Simulation summary

Formula  Symmetry  Case  Method  Result
PdNi$_2$InSb  #156  -  PBEsol+DMFT  linear specific heat coefficient γ 7.775 mJ/(mol K²)
MgGa2Ge2  P-3m1  -  r2SCAN meta-GGA  energy above the convex hull 78 meV/atom; crystal binding energy relative to isolated atoms 3.06 eV atom⁻¹; total density of states (TDOS) at E$_F$ 0.24 per eV per atom; unrenormalized Sommerfeld coefficient γ$_0$ 2.90 mJ/(mol K²); crystallographic density D$_x$ 5.12 g/cm3
MgCoO$_2$  #11  -  r2SCAN+U  C$_V$ at 50 K 4.8 J/(mol K); C$_V$ at 100 K 24.8 J/(mol K); C$_V$ at 200 K 60.8 J/(mol K); C$_V$ at 298 K 78.4 J/(mol K); C$_V$ at 600 K 93.6 J/(mol K); C$_V$ at 1000 K 97.6 J/(mol K)
Ca$_2$(O$_2$)F$_2$  #194  -  a learned potential, harmonic, at constant volume, without any electrons' part, on a structure that the potential relaxed and DFT didn't  constant-volume heat capacity C$_V$ at 298 K (MLIP, harmonic approximation) 126.6 J/(mol K)
TiVFeCo(110) surface  #216  6.1 Å thick film  PBEsol+DMFT  linear specific heat coefficient γ 17.064 mJ/(mol K²)
Ca$_2$GeN$_2$  #135  -  r2SCAN meta-GGA  energy above the convex hull 0.0 meV/atom; crystal binding energy relative to isolated atoms 4.49 eV atom⁻¹; total density of states (TDOS) at E$_F$ 0.06 per eV per atom; unrenormalized Sommerfeld coefficient γ$_0$ 0.65 mJ/(mol K²); crystallographic density D$_x$ 3.85 g/cm3
NaGaO2  R-3m  -  r2SCAN meta-GGA  vibrational entropy at 50 K 2.0 J/(mol K); vibrational entropy at 100 K 12.8 J/(mol K); vibrational entropy at 200 K 44.0 J/(mol K); vibrational entropy at 298 K 72.4 J/(mol K); vibrational entropy at 600 K 133.2 J/(mol K); vibrational entropy at 1000 K 182.4 J/(mol K)
CoRh4Ge2  R-3m  -  r2SCAN meta-GGA  energy above the convex hull 39 meV/atom; crystal binding energy relative to isolated atoms 5.26 eV atom⁻¹; total density of states (TDOS) at E$_F$ 0.35 per eV per atom; unrenormalized Sommerfeld coefficient γ$_0$ 5.67 mJ/(mol K²); crystallographic density D$_x$ 10.28 g/cm3